DFT results

AlCoFe$_2$ in Immm; r2SCAN meta-GGA; imaginary part of the interband dielectric function at 3 eV: 13; imaginary part of the interband dielectric function at 5 eV: 7.0
CaMg3Ag2 in P63/mmc; r2SCAN meta-GGA; calcium 3d density of states at the Fermi energy per eV per calcium atom: 0.56; silver 4d density of states at the Fermi energy per eV per silver atom: 0.024
Cu$_2$GeSe$_3$ (copper germanium selenide) in Cc, holes in the valence band; r2SCAN + SOC (remark: The undoped crystal's own electrons and holes change the coefficient by 10 μV/K or more up to 10¹⁹ per cm³ at 300 K, up to 10²⁰ at 600 K and up to 10²⁰ at 900 K, and the second set's often at heavier doping and lower temperature too. Those values, of which some even have their sign reversed, hang on the gap, and on giving electrons and holes the same relaxation time. r2SCAN usually makes a gap too narrow. HSE06 gives these bands a gap of 0.42 eV); Seebeck coefficient α for a doping density of 1e+18/cm³ at 600 K: -35 μV/K; Seebeck coefficient α for a doping density of 1e+19/cm³ at 600 K: 14 μV/K; Seebeck coefficient α for a doping density of 1e+20/cm³ at 600 K: 196 μV/K; Seebeck coefficient α for a doping density of 1e+21/cm³ at 600 K: 100 μV/K
defect chalcopyrite zinc aluminum telluride; r2SCAN+rVV10; mean atomic volume: 31 Å³ per atom
MoW$_5$ in C2/m, (100) plane strained biaxially by +2.4%; r2SCAN meta-GGA; mean atomic volume: 16 Å³ per atom
seligmannite CuPbAsS$_3$; DFT (PBE); formation energy: -0.3 eV/atom
Y3CuSiS7 in P63; r2SCAN meta-GGA; powder SHG coefficient: 2.67 pm/V; largest nonlinear optical coefficient d with fundamental and second harmonic polarised in the same direction: 6.10 pm/V; Miller δ: 0.013 pm/V
PtRh$_2$YB in P4/mmm; HSE06 hybrid DFT; softest optical mode frequency at q = 0 (negative if unstable): 92.79 cm-1
V5W2Cr in I4/mmm; r2SCAN meta-GGA; single-crystal elastic constant C11: 328 GPa; single-crystal elastic constant C12: 145 GPa; single-crystal elastic constant C13: 143 GPa; single-crystal elastic constant C33: 346 GPa; single-crystal elastic constant C44: 48.0 GPa; single-crystal elastic constant C66: 50.7 GPa
CdIn4As4Se in R3m, C on As's site, site 3a at 0 0 0.25; DD-RSH-CAM; charge-state transition level (0/-1) referenced to the VBM: 0.04 eV; charge-state transition level (0/-1) under the CBM: 0.49 eV
PdBa$_2$F$_6$ in Cmce; HSE06 hybrid DFT; calculated bandgap: 4.1 eV
AlAuHf in F-43m; DFT (PBEsol); Poisson's ratio (Voigt–Reuss–Hill average): 0.297; aggregate compressional wave velocity V$_P$: 4.440 km s⁻¹; v$_t$ (polycrystal): 2.385 km s⁻¹; Debye temperature from elastic constants: 291.6 K
alpha-alumina in R-3c, C–Si complex (CAl–SiAl); r2SCAN meta-GGA (remark: C_Al–Si_Al(-3) has rearranged away from the named sites; the host may rearrange around C_Al–Si_Al(-3); C_Al–Si_Al(-4) can rearrange into a lower defect; C_Al–Si_Al(-4) has rearranged away from the named sites; the host may rearrange around C_Al–Si_Al(-4); C_Al–Si_Al(-4) may not be converged); charge-state transition level (-3/-4) referenced to the VBM: 6.34 eV
Ga$_2$TaTi$_3$N$_2$ in P3m1; HSE06 hybrid DFT; softest optical mode frequency at q = 0 (negative if unstable): 84.01 cm-1
Mn$_4$CuO$_8$ in C2/m; r2SCAN+U; closest Mn–O contact distance: 1.87 Å; closest Cu–O contact distance: 1.97 Å
CsHgSbTe3 in Cmc21; r2SCAN + SOC; SOC-corrected r2SCAN band gap: 0.37 eV
Al$_5$CoMn in Cmcm; r2SCAN meta-GGA; maximum local magnetic moment: 2.47 Bohr magnetons; μ_0M_s: 0.00 T; magnitude of the spin polarization at the Fermi level: 0.00 %; lowest energy among non-FM spin configurations, referenced to FM: -14 meV per magnetic atom
m-hafnium oxide, In–Ta complex (InHf–TaHf); PBE0; E$_b$ (positive if bound) for ($\mathrm{In_{Hf}}$–$\mathrm{Ta_{Hf}}$)$^{+1}$ formed from $\mathrm{In_{Hf}}^{0}$ + $\mathrm{Ta_{Hf}}^{+1}$: 0.09 eV; E$_b$ (positive if bound) for ($\mathrm{In_{Hf}}$–$\mathrm{Ta_{Hf}}$)$^{0}$ formed from $\mathrm{In_{Hf}}^{-1}$ + $\mathrm{Ta_{Hf}}^{+1}$: 0.31 eV; E$_b$ (positive if bound) for ($\mathrm{In_{Hf}}$–$\mathrm{Ta_{Hf}}$)$^{-1}$ formed from $\mathrm{In_{Hf}}^{-1}$ + $\mathrm{Ta_{Hf}}^{0}$: 0.09 eV; E$_b$ (positive if bound) for ($\mathrm{In_{Hf}}$–$\mathrm{Ta_{Hf}}$)$^{-2}$ formed from $\mathrm{In_{Hf}}^{-1}$ + $\mathrm{Ta_{Hf}}^{-1}$: -0.13 eV
K2Rb2SeTe in R3m; MACE-MPA-0 (machine-learned potential); K$_0$: 13 GPa
Sn2CdBeP4 in I-4, tetragonal; r2SCAN meta-GGA (remark: signs depend on the cell's orientation); piezoelectric strain tensor component d$_{14}$: 0.1 pC/N; piezoelectric strain tensor component d$_{15}$: 0.1 pC/N; piezoelectric strain tensor component d$_{31}$: 0.4 pC/N; piezoelectric strain tensor component d$_{36}$: 0.3 pC/N
HfZr6Bi2 in P-62m; r2SCAN meta-GGA; reflectivity (450 nm): 46 %; reflectivity (550 nm): 53 %; reflectivity (633 nm): 58 %; reflectivity (650 nm): 59 %
NbTaLu$_2$O$_8$ in C2, 1/1 superlattice; r2SCAN meta-GGA; formation energy: -3.5 eV/atom
AgPt$_4$La$_2$P$_3$ in P-4m2; r2SCAN meta-GGA; Ag 4d orbital occupancy per atom: 9.8; barycentre of the filled part of the Ag 4d band referenced to the Fermi energy: -5.20 eV; P 3p orbital occupancy per atom: 3.6; barycentre of the filled part of the P 3p band referenced to the Fermi energy: -4.65 eV
K$_2$GeI$_6$O$_{18}$ in R-3, interstitial H atom ($\mathrm{H_{i}}$); r2SCAN with HSE06 band edges; charge-state transition level (+1/-1) referenced to the VBM: 2.79 eV; charge-state transition level (+1/-1) under the CBM: 1.74 eV
K$_2$TaCl$_6$ (potassium hexachlorotantalate(IV)) in I4/mmm; r2SCAN+rVV10; ΔE$_{hull}$: 7 meV/atom; atomisation energy per atom: 3.96 eV/atom; ρ: 3.32 g/cm³; ΔE$_f$ with SOC: -1.952 eV/atom; vs experiment: K2TaCl6 (phase not stated): density = 3.017 g/cm³, formation enthalpy = -1648 kJ/mol, or -1.898 eV/atom (single crystal, 298 K)
Cr(HSeO$_3$)(SeO$_3$)·2H$_2$O in Pc; r2SCAN+U+rVV10; principal EFG component V$_{zz}$ at the Cr site: 1.79 ×10²¹ V/m²; EFG asymmetry (Cr): 0.27; size of the Cr NMR quadrupolar coupling C$_Q$: 6.48 MHz; highest Cr NQR frequency: 3.28 MHz
Al$_9$Fe$_2$Ba in P6/mmm; r2SCAN + SOC; magnetocrystalline anisotropy energy per unit volume: 0.053 MJ/m³; E$_{MAE}$: 0.036 meV per magnetic atom
4H-CdBr$_2$(0001) [4H polytype] covered by cubic hafnium oxide (111); r2SCAN+rVV10; work of interfacial separation: 0.244 J/m2; minimum atom–atom distance between film and substrate: 3.14 Å; interface dipole potential: 0.144 eV
LaFeIrSi2 in I-4m2, (100) surface, 6.1 Å film; DFT (PBEsol) (remark: doubtful); γ$_{surf}$: 2.1 J/m2
SrTeSe$_2$ in Cmc2$_1$; HSE06 hybrid DFT; calculated smallest valence-to-conduction band separation at the same k-point: 0.98 eV; calculated SOC-corrected band gap: 0.86 eV; calculated minimum direct band gap with spin-orbit coupling: 0.95 eV
PdSrBr$_6$ in R-3m; mBEEF; mean atomic volume: 36 Å³ per atom
Zn$_5$IrLa$_6$ in Cmmm; r2SCAN meta-GGA; L* value: 82; a*: -3; colour coordinate b*: 1; CIELAB chroma: 3